Simulation summary

PET-OMat-S (machine-learned potential) predicts that BaCo2Sn2 (space group I4/mmm) has a unit cell volume of 233.6 Å³, a number of atoms in the cell of 10 and a volume per atom of 23.36 Å³.
HSE06 gives CsRbLi4Sb2 (space group Pmm2) a volume of the unit cell (8 atoms) of 246.2 Å³ and a volume per atom of 30.77 Å³.
r2SCAN predicts that CrZr2Se4 (space group C2/m, No. 12) has a unit-cell volume (14 atoms) of 310.1 Å³.
r2SCAN gives Ba3PdAu2Al9 (space group P4/nmm, No. 129) a cell volume (30 atoms) of 684.0 Å³.
vdW-DF-cx gives Au6CdAg (space group Cmmm, No. 65) a unit cell volume of 283.5 Å³, a number of atoms in the cell of 16 and a volume per atom of 17.72 Å³.
r2SCAN predicts that Cs5AuI4 (space group I4/mmm, No. 139) has a unit cell volume (20 atoms) of 1145 Å³ and a volume per atom of 57.24 Å³.
r2SCAN+D4 predicts that Al3P2Sb (space group P-4m2, No. 115) has a unit cell volume (Z = 2) of 276.1 Å³ and a volume per atom of 23.00 Å³.
r2SCAN predicts that Ba2Ca3O5 (space group R-3m) has a unit cell volume (hexagonal axes) of 487.8 Å³ and a number of formula units Z of 3.
r2SCANh gives Na3AgSn2O6 (space group C2/m) a volume of the conventional unit cell (24 atoms) of 296.6 Å³.
PBEsol predicts that costibite (CoSbS) has a volume of the conventional unit cell of 98.71 Å³, a number of atoms in the cell of 6 and a volume per atom of 16.45 Å³.
PBEsol predicts that Si4C (space group R3m, No. 160) has a cell volume V (hexagonal axes, 30 atoms) of 470.4 Å³ and a volume per atom of 15.68 Å³.
r2SCAN predicts that Nb2Se3S3 (space group P-1) has a volume of the unit cell of 348.8 Å³, a number of formula units Z of 2 and a volume per atom of 21.80 Å³.
MACE-MPA-0 (machine-learned potential) gives Ni2GeAl (space group P4/mmm, No. 123) (remark: doubtful: it relaxed to a cell whose proportions differ from the given one's by over 8%) a cell volume V of 49.40 Å³ and a number of atoms in the cell of 4.
AM05 predicts that cubic antiperovskite Ni3GaN has a unit-cell volume (5 atoms) of 52.25 Å³.
PBEsol predicts that ZnSiSb2 (space group R3m, No. 160) has a cell volume (hexagonal axes) of 327.1 Å³ and a number of formula units Z of 3.
r2SCAN predicts that Rb4CaCdSn2 (space group C2/m, No. 12) has a cell volume (16 atoms) of 732.1 Å³ and a volume per atom of 45.75 Å³.